Calculated properties

r2SCAN+rVV10 shifted to the HSE06 gap predicts that BaBiCuTe$_3$ in P2$_1$/m, #11 has a theoretical onset above band gap of 0.63 eV, an onset of direct absorption at 10 per μm of 2.30 eV, a direct absorption at 589 nm of 4.5 per μm and an efficiency of an ideal solar cell 0.5 μm thick by direct absorption of 17.9 %.

r2SCAN+U shifted to the HSE06 gap predicts that Sr$_4$Fe$_4$O$_{11}$ in Cmmm, #65 has a theoretical onset above band gap of 0.24 eV, an onset of direct absorption at 10 per μm of 2.12 eV and an efficiency of an ideal solar cell 0.5 μm thick by direct absorption of 21.2 %.

r2SCAN+rVV10 shifted to the HSE06 gap gives MnW2Se2S4 in Pc a theoretical onset above band gap of 0.87 eV, an onset of direct absorption at 10 per μm of 2.08 eV, a direct absorption at 589 nm of 12 per μm and an efficiency of an ideal solar cell 0.5 μm thick by direct absorption of 6.9 %.

r2SCAN+rVV10 shifted to the HSE06 gap gives Rb$_2$U$_2$SnTe$_6$ in C2/m, #12 a theoretical onset above band gap of 0.00 eV, an onset of direct absorption at 10 per μm of 1.42 eV and an efficiency of an ideal solar cell 0.5 μm thick by direct absorption of 32.5 %.

r2SCAN shifted to the HSE06 gap predicts that Ba3(BO3)P in P63/mmc has a theoretical onset above band gap of 0.37 eV, an onset of direct absorption at 10 per μm of 3.06 eV, a direct absorption at 589 nm of 0.00 per μm and an efficiency of an ideal solar cell 0.5 μm thick by direct absorption of 8.9 %.

r2SCAN+rVV10 shifted to the HSE06 gap predicts that BS2F3 in C2/c has a theoretical onset above band gap of 0.00 eV, an onset of direct absorption at 10 per μm of 3.41 eV, a direct absorption at 589 nm of 0.00 per μm and an efficiency of an ideal solar cell 0.5 μm thick by direct absorption of 1.9 %.

r2SCAN shifted to the HSE06 gap predicts that Ag$_4$PdF$_7$ in P1, #1 has a theoretical onset above band gap of 0.07 eV, an onset of direct absorption at 10 per μm of 1.49 eV and an efficiency of an ideal solar cell 0.5 μm thick by direct absorption of 30.5 %.

r2SCAN+rVV10 shifted to the HSE06 gap predicts that Rb$_3$AgPu$_2$S$_6$ in C2/m, #12 has a theoretical onset above band gap of 0.07 eV, a direct absorption at 589 nm of 19 per μm and an efficiency of an ideal solar cell 0.5 μm thick by direct absorption of 31.5 %.

r2SCAN+U shifted to the HSE06 gap gives Sr$_2$BiFeO$_6$ in I4/m, #87 a theoretical onset above band gap of 0.73 eV, an onset of direct absorption at 10 per μm of 3.02 eV, a direct absorption at 589 nm of 0.17 per μm and an efficiency of an ideal solar cell 0.5 μm thick by direct absorption of 10.9 %.

r2SCAN shifted to the HSE06 gap gives K$_4$IO$_5$ in I4, #79 a theoretical onset above band gap of 0.13 eV, an onset of direct absorption at 10 per μm of 3.32 eV, a direct absorption at 589 nm of 0.00 per μm and an efficiency of an ideal solar cell 0.5 μm thick by direct absorption of 6.6 %.

r2SCAN shifted to the HSE06 gap gives InCrS2 in Cm a theoretical onset above band gap of 0.37 eV, an onset of direct absorption at 10 per μm of 1.88 eV, a direct absorption at 589 nm of 25 per μm and an efficiency of an ideal solar cell 0.5 μm thick by direct absorption of 19.9 %.

r2SCAN shifted to the HSE06 gap predicts that Na$_2$NbSe$_3$ in P$\bar{1}$, #2 has a theoretical onset above band gap of 0.04 eV, an onset of direct absorption at 10 per μm of 1.54 eV, a direct absorption at 589 nm of 6.2 per μm and an efficiency of an ideal solar cell 0.5 μm thick by direct absorption of 30.8 %.